Calculated properties

With a learned potential, on a structure that it relaxed and DFT didn't, we obtain for CoIn$_3$ (P4$_2$/mnm, No. 136) (partner: TiO2(110)) a work of adhesion to rutile TiO2(110) by a learned potential, on a structure that it relaxed and DFT didn't of 0.56 J/m² and a wetting ratio with rutile TiO2(110) by a learned potential, on a structure that it relaxed and DFT didn't of 0.25.